Computed values

Formula, Symmetry, System, Functional, Calculated band gap Eg [eV], observed
HfTa4C5, I4/m, "(100) surface, 10.6 Å film", HSE06, 0.00, -
Rb2SrZn2Se4, "C2/m, #12", -, r²SCAN+rVV10, 2.10, -
MgSe, "P4/nmm, #129", -, DD-r²SCANH, 3.74, "MgSe (zincblende, F-43m): band gap 4.0 eV"
LaAcNb2O8, I-4, -, HSE06, 5.83, -
Ba2Mg3Sb2O2, I4/mmm, -, HSE06, 1.50, -
NaAs3O4I2, "Amm2, #38", at 8 GPa, r²SCAN+D3(BJ), 0.99, -
ScSb3SeTe5, "Pm, #6", -, HSE06+D3(BJ), 0.74, -
RbLaCdO3, "P21/m, #11", -, r2SCAN, 2.67, -
BeCdSe2, "I-42d, #122", -, r2SCAN, 2.32, -
orthorhombic KCdF3, Pnma, -, r2SCAN, 4.11, -
Mg2VO3, "Immm, #71", -1% uniaxial strain along [010], r2SCAN, 2.12, -
AgSn2As3, Cc, -, optB88-vdW, 0.00, -